## Mg2NiGa in P6_3/mmc, no. 194
DFT (r2SCAN) results
σ_abs/V for a small spherical nanoparticle in water at λ = 400–700 nm: 15 μm²/μm³
σ_abs/V for a small spherical nanoparticle in water at λ = 700–1350 nm: 4.0 μm²/μm³